Computed values

## C2TaTi (No. 166)
PET-OMAD-S (machine-learned potential) results
unit cell volume (hexagonal axes, 12 atoms): 125.0 Å³
volume per atom: 10.42 Å³

## Co3Fe4Ni (No. 65)
MEAM (force field) results
cell volume V: 185.9 Å³
number of formula units Z: 2

## HgLiO3Tl (No. 12)
r²SCAN results
conventional cell volume (Z = 4): 319.2 Å³

## CdHg3S3Se (No. 160)
Stillinger-Weber (force field) results
unit-cell volume (hexagonal axes): 618.3 Å³
number of formula units Z: 3

## hexagonal manganese arsenide
optB86b-vdW results
unit-cell volume: 61.76 Å³
number of atoms in the cell: 4

## magnesium metasilicate (No. 2)
r²SCAN results
volume of the unit cell (30 atoms): 312.0 Å³

## Heusler ScCu2In (Fm-3m)
r²SCAN results
unit-cell volume: 257.4 Å³
number of formula units Z: 4
volume per atom: 16.09 Å³

## AsIn2SbSc4 (No. 123)
revPBE results
conventional cell volume: 184.0 Å³
number of atoms in the cell: 8

## GdLiS3Yb (No. 12)
r²SCAN results
cell volume (24 atoms): 502.1 Å³

## CaSn (No. 139)
r²SCAN results
volume of the unit cell (Z = 8): 447.4 Å³
volume per atom: 27.96 Å³

## BaO3 (No. 41)
optB88-vdW results
volume of the unit cell (16 atoms): 279.3 Å³

## C4Hf3PSc2 (No. 160)
GGA-PBEsol results
conventional cell volume (hexagonal axes, 30 atoms): 399.0 Å³